First-principles data

BaPt(CN)4 [P4/mmm] by r2SCAN+rVV10 -> cell volume V (Z = 1) 209.9 Å³